In₅Cu₂Ba in Immm
functional: DFT (r2SCAN)
bare conduction-electron plasma energy Ep: 4.75 eV
smallest eigenvalue of the unscreened plasma frequency tensor: 4.14 eV
energy of the lowest plasmon mode: 11.03 eV
negative of the ratio of the real to the imaginary part of the permittivity at 633 nm: 0.53
fraction of incident sunlight absorbed by an opaque specimen: 31 %
visible light transmittance of a 10 nm film: 17 %

Sc2Te2O6ClF in Pm
functional: DFT (r2SCAN)
atomic volume: 17.5 Å³ per atom

Al₂NiTi in P4/mmm
functional: DFT (r2SCAN)
remark: metallic, and in good metals electrons carry most of the heat
electronic thermal conductivity κe at 300 K estimated using the Wiedemann-Franz law: 55 W/(m·K)
bulk-to-shear modulus ratio: 1.69
longitudinal acoustic velocity: 7.30 km s⁻¹
S-wave velocity VS: 4.20 km s⁻¹
mean sound velocity vm: 4.66 km s⁻¹
Debye characteristic temperature: 579 K
κ_min: 1.5 W/(m·K)

ordered YAs₀.₈P₀.₂ in I4/m
functional: DFT (r2SCAN)
ε′(633 nm): 8.2
imaginary relative permittivity (2nk) at 633 nm: 10